First-principles data

The (110) surface of Sr2ScGaO5 (space group Ima2) (ending in half a plane of Sc over SrO) was studied in r2SCAN meta-GGA, where its mean surface energy equals 1.37 J/m², its filled surface states above valence top equals 0.21 eV, its empty surface states below conduction bottom equals 1.10 eV and its mean tensile surface stress averaged over directions equals -0.2 N/m.